DFT results

Formula & Symmetry & Theory & Remark & Result \\
\hline
Li2NiPt6Ga3 & I4/mmm & DFT-PBEsol & - & unit-cell volume (24 atoms) 323.0 Å³; volume per atom 13.46 Å³ \\
ruthenium monophosphide (RuP) & #62 & DFT-r2SCAN & - & conventional cell volume (8 atoms) 107.8 Å³ \\
cubic GaMn$_{3}$ & #225 & PET-OMat-S (machine-learned potential) & not the ground state & cell volume V (Z = 4) 192.9 Å³ \\
V$_{2}$Ta$_{5}$ & #166 & DFT-PBEsol & - & unit cell volume (hexagonal axes) 343.6 Å³; number of formula units Z 3 \\
FeNi & #69 & DFT-PBEsol & - & unit-cell volume (32 atoms) 345.7 Å³ \\
LuMnV2O6 & Pmc21 & DFT-r2SCAN & - & volume of the conventional unit cell (20 atoms) 207.4 Å³ \\
Be$_{2}$CaN$_{2}$ & #140 & r2SCANh & - & unit cell volume 208.6 Å³; number of atoms in the cell 20 \\
AlIrTa$_{2}$ & #47 & DFT-PBE & - & unit cell volume (Z = 1) 65.42 Å³ \\
kesterite Cu2ZnGeS4 & I-4 & DFT-HSE06 & - & cell volume V 302.7 Å³; number of atoms in the cell 16; volume per atom 18.92 Å³ \\
CsAgGeF6 & P312 & PBE0 & - & unit cell volume (9 atoms) 184.8 Å³ \\
RhIn2 & Fm-3m & SCAN & - & unit-cell volume (Z = 4) 249.4 Å³ \\
Hf4IrAg & P4/mmm & DFT-r2SCAN & - & cell volume V (Z = 1) 117.5 Å³ \\